Calculated properties

When rhombohedral MnCu (space group R-3m) is calculated with DFT-PBEsol (remark: not the ground state), the total magnetic moment is 2.70 μB per formula unit. When tetragonal ThTi2Ge2C (space group P4/mmm) is calculated with DFT-r2SCAN, the total magnetic moment is 0.00 μB per formula unit.